Crystal & Symmetry & System & Method & Minimum over directions of the phonon-limited resistivity ρ at 300 K (r2SCAN, with SOC correction if any) [uOhm cm] & ρ$_{max}$/ρ$_{min}$ over directions (r2SCAN, SOC-corrected where applicable) & Electron-phonon resistivity at 77 K in the Ziman approximation [uOhm cm] & r2SCAN phonon-limited temperature coefficient of resistivity α at 300 K with any correction for spin-orbit coupling [% per K] & r2SCAN Drude scattering time τ of electrons at 300 K, including any SOC correction [fs] & r²SCAN intraband plasma frequency with spin-orbit coupling correction, if any [eV] \\
\hline
SrCoSi3 & I4mm & spin-orbit: if heavy & r2SCAN & 23.38 & 1.39 & 3.03 & 0.390 & 11.1 & 3.92 \\
Sc$_4$Zr$_2$Si$_3$B$_3$Se$_3$ & P$\bar{6}$2m, no. 189 & spin-orbit: if heavy & r2SCAN & 15.04 & 3.37 & 1.48 & 0.437 & 34.0 & 2.71 \\